First-principles data

With PET-OMat-S+D3(BJ) (machine-learned potential), we obtain for InBiTe3 [C2/m] a cell volume of 642.4 Å³ and a number of formula units Z of 4. Calculations on CoMgGe [P4/nmm] with LDA yield a cell volume (Z = 2) of 88.44 Å³. With r²SCAN, we obtain for InAsO4·H2O [P-1] a cell volume of 198.0 Å³ and a number of formula units Z of 2. With HSE06, we obtain for SnCa2Sb2 [Immm] a cell volume (Z = 2) of 295.1 Å³ and a volume per atom of 29.51 Å³. With r2SCAN+rVV10, we obtain for NpCaNa2Se4 [P2/m] a cell volume (8 atoms) of 205.7 Å³. With OFR2, we obtain for Hf8Ti [P6/mmm] a cell volume of 188.7 Å³ and a number of atoms in the cell of 9. Calculations on Hf2ZrTiO8 [Pmm2] with MACE-MPA-0 (machine-learned potential) yield a cell volume (12 atoms) of 133.9 Å³. With PBE, we obtain for LiRbS [P4/nmm] a cell volume (6 atoms) of 144.4 Å³. Calculations on ZrSrO3 [Imma] with MACE-MPA-0 (machine-learned potential) yield a cell volume (Z = 4) of 288.4 Å³. With HSE06, we obtain for Cr3Si-type SnMo3 a cell volume of 130.0 Å³, a number of formula units Z of 2 and a volume per atom of 16.25 Å³. Calculations on Zn2Ni2WTi [P-3m1] with SevenNet-0 (machine-learned potential) yield a cell volume of 80.92 Å³ and a number of atoms in the cell of 6. Calculations on SnV2C MAX phase with r²SCAN yield a cell volume of 108.2 Å³ and a number of atoms in the cell of 8.